Computed values

Ni2BaP2 in I4/mmm
functional: r²SCAN
reflectance trough wavelength: 550 nm
reflectivity at the bottom of the spectral dip: 28 %

CaMgAu4 in C2/m
functional: r²SCAN
reflectance trough wavelength: 700 nm
reflectivity at the bottom of the spectral dip: 62 %

GaNiCoZr in F-43m
functional: r²SCAN
reflectance trough wavelength: 470 nm
reflectivity at the bottom of the spectral dip: 38 %

AgCa2Si in Fm-3m
functional: r²SCAN
reflectance trough wavelength: 520 nm
reflectivity at the bottom of the spectral dip: 46 %

SnPt4La2Si3 in P-4m2
functional: r²SCAN
reflectance trough wavelength: 540 nm
reflectivity at the bottom of the spectral dip: 43 %

Ga4IrMg in C2/m
functional: r²SCAN
reflectance trough wavelength: 540 nm
reflectivity at the bottom of the spectral dip: 57 %

SnTiS3 in P21/m
functional: r2SCAN+rVV10
reflectance trough wavelength: 510 nm
reflectivity at the bottom of the spectral dip: 28 %

Ga4Nb2La in I4/mmm
functional: r²SCAN
reflectance trough wavelength: 740 nm
reflectivity at the bottom of the spectral dip: 47 %